Simulation summary

[PBEsol] YAgOSe [R-3m, No. 166]: conventional cell volume (hexagonal axes) = 433.3 Å³, number of formula units Z = 6, volume per atom = 18.05 Å³
[MACE-MPA-0 (machine-learned potential)] VMoSe2 [P-3m1, No. 164]: unit-cell volume (4 atoms) = 65.53 Å³
[r²SCAN] thortveitite-type Mg2As2O7: unit cell volume = 259.9 Å³, number of formula units Z = 2, volume per atom = 11.81 Å³
[LDA] C8H6I4 [P-1, No. 2]: cell volume V = 280.6 Å³, number of formula units Z = 1